We ran MACE-MPA-0 (machine-learned potential) on Mg6SeTe5 (space group P3m1, no. 156) and found that its unit cell volume (Z = 1) is 398.6 Å³ and its volume per atom is 33.22 Å³. We ran HSEsol on Cu2HgSI2 (space group Cmc21, no. 36) and found that its unit cell volume is 626.2 Å³ and its number of formula units Z is 4. We ran vdW-DF on Mg3ZnSi2O8 (space group P-3m1) and found that its unit cell volume is 156.2 Å³, its number of formula units Z is 1 and its volume per atom is 11.16 Å³. We ran r2SCAN on PdTe5 (space group P-3m1, no. 164) and found that its unit cell volume (6 atoms) is 172.0 Å³. We ran r2SCAN on NaLiCuSb (space group F-43m, no. 216) and found that its unit cell volume is 282.7 Å³ and its number of atoms in the cell is 16. We ran MACE-MPA-0 (machine-learned potential) on HgZnTe2 (space group R3m, no. 160) and found that its unit cell volume (hexagonal axes) is 399.7 Å³ and its number of formula units Z is 3. When W2V2S7Se (space group Pm) is calculated with PBE+D3(BJ), the unit cell volume is 206.7 Å³ and the number of formula units Z is 1. When Sc2CrNi9 (space group P4/mmm, no. 123) is calculated with PET-OMat-S (machine-learned potential), the unit cell volume is 145.0 Å³ and the number of atoms in the cell is 12. When Cu2ZnO4 (space group I41/amd, no. 141) is calculated with r2SCAN, the unit cell volume is 305.8 Å³ and the number of formula units Z is 4. We ran PBEsol on TiV2C (space group Cmcm, no. 63) and found that its unit cell volume is 179.2 Å³ and its number of atoms in the cell is 16. When NiAs-type magnesium telluride is calculated with r2SCAN+rVV10, the unit cell volume (4 atoms) is 104.0 Å³. We ran r2SCAN on Zr3Tc2Hg (space group P4/mmm, no. 123) and found that its unit cell volume (6 atoms) is 114.4 Å³.